{"formula": "ZrMnSi (zirconium manganese silicide)", "sg": "P4/nmm, No. 129", "xc": "r²SCAN", "volume of the unit cell [Å³]": 97.50, "number of atoms in the cell": 6}
{"formula": "Ca3Al2P4 (calcium aluminum phosphide)", "sg": "C2/c, No. 15", "xc": "r2SCAN+rVV10", "volume of the unit cell [Å³]": 793.8, "number of atoms in the cell": 36, "volume per atom [Å³]": 22.05}
{"formula": "Sc5Si3 (scandium silicide)", "sg": "I4/mcm, No. 140", "xc": "MACE-MPA-0 (machine-learned potential)", "volume of the unit cell [Å³]": 615.3, "number of atoms in the cell": 32}
{"formula": "PbMg3S4 (lead magnesium sulfide)", "sg": "R3m, No. 160", "xc": "PBEsol", "volume of the unit cell (hexagonal axes) [Å³]": 600.2, "number of formula units Z": 3}
{"formula": "β-chromium oxide hydroxide", "sg": "Pmn2_1, No. 31", "xc": "r2SCAN+rVV10", "volume of the unit cell [Å³]": 61.68, "number of formula units Z": 2}
{"formula": "scheelite-type barium molybdate", "sg": "I4_1/a, No. 88", "xc": "PET-MAD-S 1.6 (machine-learned potential)", "volume of the unit cell [Å³]": 402.2, "number of atoms in the cell": 24, "volume per atom [Å³]": 16.76}
{"formula": "La-Ru compound La3Ru", "sg": "Pnma, No. 62", "xc": "r²SCAN", "volume of the unit cell (16 atoms) [Å³]": 498.4}
{"formula": "LiIrSe2 (lithium iridium selenide)", "sg": "R-3m, No. 166", "xc": "PET-OMAD-S (machine-learned potential)", "volume of the unit cell (hexagonal axes, 12 atoms) [Å³]": 215.6}